We ran DFT (r2SCAN) on GaNi₂Ba (space group P6₃/mmc, #194) and found that its number of 4p electrons per gallium atom in filled states is 2.9 and its EF-referenced center of mass of the occupied Ga 4p partial DOS is -2.74 eV.
We ran r2SCAN+rVV10 on C₇H₆O₅ (space group P2₁/c, #14) and found that its number of 2p electrons per carbon atom in filled states is 2.5, its C 2p-band center vs. VBM (occupied states) is -5.43 eV, its number of 1s electrons per hydrogen atom in filled states is 0.5, its H 1s-band center vs. VBM (occupied states) is -7.38 eV, its number of 2p electrons per oxygen atom in filled states is 4.6 and its O 2p-band center vs. VBM (occupied states) is -5.10 eV.
We ran r2SCAN+rVV10 on Nb₃SeBr₇ (space group P3m1, #156) and found that its number of 4d electrons per niobium atom in filled states is 4.0, its Nb 4d-band center vs. VBM (occupied states) is -2.47 eV, its number of 4p electrons per selenium atom in filled states is 4.2, its Se 4p-band center vs. VBM (occupied states) is -2.75 eV, its number of 4p electrons per bromine atom in filled states is 5.2 and its Br 4p-band center vs. VBM (occupied states) is -3.56 eV.
We ran DFT (r2SCAN) on RuNiSb₆ (space group C2/m, #12) and found that its number of 3d electrons per nickel atom in filled states is 8.9, its EF-referenced center of mass of the occupied Ni 3d partial DOS is -2.46 eV, its number of 4d electrons per ruthenium atom in filled states is 7.6, its EF-referenced center of mass of the occupied Ru 4d partial DOS is -2.15 eV, its number of 5s electrons per antimony atom in filled states is 1.7 and its EF-referenced center of mass of the occupied Sb 5s partial DOS is -9.28 eV.
When ReAg₃Cl₇ (space group Cm, #8) is calculated with r2SCAN+rVV10, the number of 4d electrons per silver atom in filled states is 9.9, the Ag 4d-band center vs. VBM (occupied states) is -2.12 eV, the number of 5d electrons per rhenium atom in filled states is 5.0, the Re 5d-band center vs. VBM (occupied states) is -3.15 eV, the number of 3p electrons per chlorine atom in filled states is 5.4 and the Cl 3p-band center vs. VBM (occupied states) is -3.13 eV.
We ran DFT (r2SCAN) on NiCu₂GeS₄ (space group C2, #5) and found that its number of 4p electrons per germanium atom in filled states is 2.2, its number of 3p electrons per sulfur atom in filled states is 4.8 and its S 3p-band center vs. VBM (occupied states) is -4.31 eV.
We ran r2SCAN+rVV10 on BiMgCaI (space group R3̄m, #166) and found that its number of 6s electrons per bismuth atom in filled states is 1.8, its Bi 6s-band center vs. VBM (occupied states) is -10.39 eV, its number of 6p electrons per bismuth atom in filled states is 5.0, its Bi 6p-band center vs. VBM (occupied states) is -1.78 eV, its number of 5p electrons per iodine atom in filled states is 5.7 and its I 5p-band center vs. VBM (occupied states) is -3.00 eV.
We ran DFT (r2SCAN) on SrIrF6·2H2O (space group P21/c) and found that its number of 2p electrons per fluorine atom in filled states is 5.6 and its F 2p-band center vs. VBM (occupied states) is -4.57 eV.
We ran DFT (r2SCAN) on TiIr5 (space group Cmmm) and found that its number of 3d electrons per titanium atom in filled states is 2.8, its EF-referenced center of mass of the occupied Ti 3d partial DOS is -2.70 eV, its number of 5d electrons per iridium atom in filled states is 7.9 and its EF-referenced center of mass of the occupied Ir 5d partial DOS is -3.54 eV.
When Ga₂Pt₂YCa (space group P3̄m1, #164) is calculated with DFT (r2SCAN), the number of 4p electrons per gallium atom in filled states is 2.4 and the EF-referenced center of mass of the occupied Ga 4p partial DOS is -2.70 eV.
When UCoTlS₃ (space group Cmcm, #63) is calculated with DFT (r2SCAN), the number of 6s electrons per thallium atom in filled states is 1.9, the EF-referenced center of mass of the occupied Tl 6s partial DOS is -5.49 eV, the number of 6p electrons per thallium atom in filled states is 0.8, the number of 3d electrons per cobalt atom in filled states is 7.6, the EF-referenced center of mass of the occupied Co 3d partial DOS is -2.52 eV and the number of 6d electrons per uranium atom in filled states is 2.5.
We ran DFT (r2SCAN) on Er2Au2In (space group P4/mbm) and found that its number of 5d electrons per erbium atom in filled states is 2.2, its EF-referenced center of mass of the occupied Er 5d partial DOS is -2.78 eV, its number of 5d electrons per gold atom in filled states is 9.5, its EF-referenced center of mass of the occupied Au 5d partial DOS is -5.30 eV, its number of 5s electrons per indium atom in filled states is 1.2 and its EF-referenced center of mass of the occupied In 5s partial DOS is -5.64 eV.